At the r2SCAN+rVV10 level, TlLuS₂ (No. 166) shows a reaction energy for loss of sulfur as a solid of 1.85 eV atom⁻¹ and a relative mass loss Δm/m_0 for the first S removal step of 3.6 %.